Simulation summary

Task: estimate the HSE06+D3 result for Sm2Mn3Sb4S12 (C2/m) (remark: D3 may have made this false; in its own antiferromagnetic order; 4f moments left out).
Answer: magnetic moment per formula unit 0.00 μB